Calculated properties

rhombohedral Ga4AlPAs4 [R3m] | SevenNet-0 (machine-learned potential) | unit-cell volume (hexagonal axes) 693.0 Å³ | number of formula units Z 3 | volume per atom 23.10 Å³
triclinic AsSeS5 [P1] | r²SCAN+rVV10 | unit-cell volume 393.8 Å³ | number of formula units Z 2 | volume per atom 28.13 Å³
orthorhombic BaTeSe [Imm2] | r²SCAN+rVV10 | unit-cell volume 422.9 Å³ | number of formula units Z 4 | volume per atom 35.24 Å³
chalcopyrite CuTlSe2 | PBE+U | unit-cell volume 426.6 Å³ | number of formula units Z 4